DFT results

compound, symmetry, system, theory, remark, result
Mo2Ni3Si, Amm2, -, r²SCAN, -, "resistivity × MFP, worst axis 25.4 ×10⁻¹⁶ Ω m²; current spin polarization 31 %"
Gd2GeWO8, I-4, -, HSE, -, calculated minimum direct band gap 4.81 eV; calculated band-gap energy (incl. SOC) 4.57 eV
ErAgSn(10-12) slab, P63mc, -, r²SCAN+rVV10, -, surface energy σ 1.37 J/m^2
Hf5Si3, P63/mcm, "Al substituting for Hf (8-fold site), 1 in 20", r²SCAN, -, substitutional energy 1.19 eV
Zn2MnPN4, I-42m, -, r²SCAN, -, elastic stiffness C11 294 GPa; elastic stiffness C12 153 GPa; elastic stiffness C13 141 GPa; elastic stiffness C33 247 GPa; elastic stiffness C44 110 GPa; elastic stiffness C66 135 GPa
Ag2TcF8, C2/m, -, r²SCAN+rVV10, -, spontaneous magnetization 0.076 T; spin polarization of the density of states at the Fermi level 100 %
θ-Al2O3, C2/m, "Be on Al's site, site 4i at 0.09 0 0.3, in the growth that favours it most", r²SCAN with HSE06 band edges, further charges may be stable, formation energy at the VBM for charge state +1 2.52 eV; formation energy at the VBM for charge state 0 1.71 eV; formation energy at the VBM for charge state -1 3.66 eV
luzonite-type InGa3P4, -, Ga 2p3/2, HSE, -, core-level-to-VBM binding energy difference 1113.55 eV
YBiO4, C2/c, at 600 K, r²SCAN, -, lattice thermal conductivity κL 2.2 W/m-K; phonon thermal conductivity of the isotopically pure crystal 2.2 W/m-K; κL at 100 nm grain size 1.9 W/m-K; lattice component of thermal diffusivity 0.76 mm²/s; isochoric heat capacity Cv 2.95 MJ/(m³ K); heat-capacity-weighted anharmonic linewidth-to-frequency ratio in percent 5.7
Sr2MgPd3Al4, P-4m2, -, r²SCAN, -, number of electrons in occupied 4d states per Pd atom 9.4; band center ε_4d − EF of occupied Pd states -3.44 eV; number of electrons in occupied 3p states per Al atom 2.4; band center ε_3p − EF of occupied Al states -2.32 eV
Co4AsP3Te4, Cm, -, PET-MAD-S 1.6 (machine-learned potential), without LO-TO splitting, highest-frequency Γ mode without LO–TO splitting 344 1/cm
InSbSe, Pnma, -, rev-vdW-DF2, -, formation energy per atom -0.30 eV per atom
SnSi4O9, C2, -, HSE, -, calculated minimum direct band gap 4.567 eV; modulus of rigidity (Hill average) 72.29 GPa; modulus of elasticity (Hill average) 182.3 GPa; Poisson's ratio (Voigt–Reuss–Hill average) 0.261; longitudinal sound speed in the polycrystalline material 7.486 km/s; aggregate shear-wave velocity VS 4.258 km/s
NiTiSnS3, P21/m, recoil-free γ-ray resonance absorption by tin-119, r²SCAN, -, Sn Mössbauer isomer shift with respect to CaSnO3 or SnO2 3.59 mm/s; Sn Mössbauer ΔEQ 1.14 mm/s; Vzz at the Sn nucleus -13.1 ×10²¹ V/m²; ηQ(Sn) 0.54
LaCu3Zn, I4mm, -, r²SCAN, -, imaginary dielectric function ε2 (interband only) at 3 eV 9.8; imaginary dielectric function ε2 (interband only) at 5 eV 6.3
Mg2GaCr3S8, R-3m, -, r²SCAN, -, formation energy per atom -1.18 eV per atom